Within r2SCAN+U+rVV10, cubic NbMnF₆ (space group Fm3̄m, No. 225) is found to have a formation energy from the elements of -3.11 eV atom⁻¹.
Within r2SCAN+rVV10, monoclinic Al₂Sr₃P₄ (space group C2/c, No. 15) is found to have a magnetic moment per atom of 0.00 μ_B/atom.
B11 AgZr was studied in AM05, where its D(E) averaged from about 0.2 eV below to about 0.2 eV above EF equals 0.548 states/eV per atom and its mean Fermi speed equals 5.074 10⁵ m/s.
Within r²SCAN, B1 CdTe is found to have a D(E) averaged from about 0.2 eV below to about 0.2 eV above EF of 0.339 states/eV per atom and a mean Fermi speed of 5.115 10⁵ m/s.
W3MoSe3Te5 (space group Pm) (+1.6% uniaxial strain along [010]) was studied in LDA, where its D(E) averaged from about 0.4 eV below to about 0.4 eV above EF equals 0.291 states/eV per atom.
Within r²SCAN, hexagonal HgSr₂F₆ (space group P6̄2m, No. 189) is found to have a computed band gap Eg of 3.90 eV.
ZnS2O7 (space group C2/c) was studied in r²SCAN, where its volumetric mass density equals 3.17 g/cm^3, its energy above the lowest-energy combination of other phases equals 7 meV per atom and its atomization energy per atom equals 4.16 eV atom⁻¹.
monoclinic CoCaF₄ (space group P2/c, No. 13) (double counting: following, kelvin: 600) was studied in PBEsol+DMFT at 600 K, paramagnetic, where its Eg (DMFT, paramagnetic) equals 6.7 eV, its maximum single-axis long-lived local moment of the paramagnetic phase from DMFT equals 2.9 μ_B and its largest equal-time local moment ⟨m_z²⟩^(1/2) from dynamical mean-field theory (DMFT) equals 2.95 μ_B.